Calculated properties

Calculations on CaAg$_2$V$_4$O$_{12}$ (P4/nbm) with r²SCAN yield an enthalpy of formation of -2.33 eV per atom.

Calculations on ZnHfZrN$_3$ (R3m) with r²SCAN yield an enthalpy of formation of -1.35 eV per atom.

With HSE, we obtain for ordered In$_{0.125}$Al$_{0.875}$N (Cm) an enthalpy of formation of -1.27 eV per atom.

Calculations on Ac$_5$Zr$_2$O$_{12}$ (C2/m) with r²SCAN yield an enthalpy of formation of -3.57 eV per atom.

With rVV10, we obtain for In$_2$Al$_2$Te$_5$S (Cm) an enthalpy of formation of -0.38 eV per atom.

Calculations on Sc3TaN4 (P63/mmc) with r²SCAN yield an enthalpy of formation of -2.02 eV per atom.

With r²SCAN+rVV10, we obtain for Y$_8$SbAs$_3$Te$_4$ (R$\bar{3}$m) an enthalpy of formation of -1.70 eV per atom.

With r²SCAN, we obtain for WON (P2$_1$/c) an enthalpy of formation of -1.28 eV per atom.

Calculations on PbCdSn$_2$Se$_4$ (Cmme) with TM (remark: doubtful: it includes the strain energy of another functional's geometry) yield an enthalpy of formation of -0.47 eV per atom.

With r²SCAN+rVV10, we obtain for CdInPuCl6 (P-31c) an enthalpy of formation of -1.76 eV per atom.

With r²SCAN+rVV10, we obtain for ordered Sr$_{0.8}$Ca$_{0.2}$Se (I4/mmm) an enthalpy of formation of -2.36 eV per atom.

Calculations on Ru2ZnB (Cmcm) with r²SCAN yield an enthalpy of formation of -0.22 eV per atom.

With r²SCAN+rVV10, we obtain for Mg$_2$HgSeTe$_2$ (Cm) (remark: doubtful: it includes the strain energy of another functional's geometry) an enthalpy of formation of -0.83 eV per atom.

With SOGGA, we obtain for HfTi$_5$Sn$_2$O (Cm) (remark: doubtful: it includes the strain energy of another functional's geometry) an enthalpy of formation of -0.95 eV per atom.

Calculations on EuZnGeS4 (Fddd) with B3LYP yield an enthalpy of formation of -1.10 eV per atom.

With r²SCAN, we obtain for TiIn2AlO6 (R3) an enthalpy of formation of -2.48 eV per atom.